Calculated properties

| crystal | symmetry | theory | conventional cell volume [Å³] | number of formula units Z | volume per atom [Å³] |
|---|---|---|---|---|---|
| ZnSiO3 | Imm2 | rigid-ion Morse (force field) | 181.8 | 4 | 9.092 |